Simulation summary

Compound; Symmetry; System; Functional; Remark; Result
WV2S2Se4; P3m1; +3% shear strain between [11-20] and [1-100]; r2SCAN+D3(BJ); -; "largest on-site spin moment 1.089 μB; energy difference ΔE with respect to the unstrained lattice 3.445 meV atom⁻¹; shear stress τ 1.835 GPa"
Mn2CuGe; P4/mmm; spins 90° spiral; AM05; -; "largest on-site spin moment 2.584 μB; energy relative to the ferromagnetically initialized state 54.35 meV per Mn atom"
Na1 S2 Tb1; R-3m; (11-20)-oriented surface, 4.0 Å film; DFT-PBEsol; -; largest on-site spin moment 5.856 μB
Ca1 F6 V1 Zn1; P312; +3.6% biaxial strain in the (0001) plane, other dimensions held; CAM-B3LYP; -; "largest on-site spin moment 2.483 μB; energy difference ΔE with respect to the unstrained lattice 20.37 meV atom⁻¹; ⟨σ_∥⟩ (tension positive) 6.319 GPa"
TiCr2S6; C2/m; -; HISS; -; largest on-site spin moment 2.928 μB
Co1 Ti1; Pm-3m; -3.6% uniaxial strain along [111], other dimensions held; DFT-PBEsol; doubtful; "largest on-site spin moment 0.594 μB; energy difference ΔE with respect to the unstrained lattice 16.56 meV atom⁻¹"
MnS6F2; C2/m; -; r2SCAN+SOC; -; "largest on-site spin moment 4.557 μB; magnitude of the largest atomic orbital magnetic moment 0.000 μB"
Cu1 O4 Sn3; I4mm; -; HSE06+D3(BJ); not the ground state; largest on-site spin moment 0.723 μB